DFT results

MgCoGa (P4/nmm) by DFT-PBEsol → unit cell volume 92.86 Å³, number of atoms in the cell 6, volume per atom 15.48 Å³
hexagonal Cu3Ge (P6_3/mmc) by DFT (r2SCAN) → volume of the unit cell 99.02 Å³, number of formula units Z 2, volume per atom 12.38 Å³
monoclinic CdSnO3 (C2/m) by DFT (LDA) (remark: doubtful: it relaxed to a cell whose proportions differ from the given one's by over 8%) → unit cell volume (Z = 4) 266.8 Å³
Ba2MnTeO6 (I4/mmm) by PBE+U → cell volume (20 atoms) 287.0 Å³
Sr8O7 (P4/mmm) by r2SCAN+rVV10 → unit cell volume 279.6 Å³, number of atoms in the cell 15, volume per atom 18.64 Å³
monoclinic Ag2Pt2AlGa (Pm) by DFT (r2SCAN) → volume of the unit cell 188.2 Å³, number of formula units Z 2
orthorhombic Ba4CuAg3 (Pmm2) by DFT (r2SCAN) → unit cell volume 284.1 Å³, number of atoms in the cell 8
alpha-SnS by hybrid DFT (HSE06) → volume of the unit cell (Z = 4) 202.6 Å³
monoclinic Sr5N2S2 (C2/m) by PET-OMat-S+D3(BJ) (machine-learned potential) → cell volume 445.7 Å³, number of atoms in the cell 18
tetragonal Sr10InRu4O20 (I4/m) by DFT (r2SCAN) → volume of the unit cell (70 atoms) 984.2 Å³
Na2Ni3O5 (C2/m) by r2SCAN+U → conventional cell volume 191.6 Å³, number of formula units Z 2, volume per atom 9.580 Å³
BaSrAuSb (F-43m) by DFT-PBEsol → cell volume 502.0 Å³, number of formula units Z 4
rhombohedral InTaF6 (R-3) by r2SCAN+U → cell volume V (hexagonal axes) 456.7 Å³, number of atoms in the cell 24
monoclinic As2TeS2 (P2_1/c) by r2SCAN+rVV10 → unit cell volume (20 atoms) 522.0 Å³, volume per atom 26.10 Å³
rhombohedral Sb2Te3 (R-3m) by DFT (LDA) → cell volume (hexagonal axes, 15 atoms) 460.8 Å³
monoclinic ordered Cd0.25Zn0.75O (Pm) by SevenNet-l3i5 (machine-learned potential) → unit cell volume (8 atoms) 107.8 Å³